At the r2SCAN+rVV10 with HSE06 band edges level, orthorhombic Ba2ZnAs2(110) grown on enargite-type copper selenophosphate (010) shows a valence band offset (Ba2ZnAs2 relative to Cu3PSe4) of 0.76 eV and a conduction band offset (Ba2ZnAs2 relative to Cu3PSe4) of 0.80 eV. At the r2SCAN+rVV10 with HSE06 band edges level, rhombohedral cesium oxide (10-14) grown on emplectite BiCuS2(001) shows a valence band offset (Cs2O relative to BiCuS2) of 0.61 eV and a conduction band offset (Cs2O relative to BiCuS2) of 1.67 eV.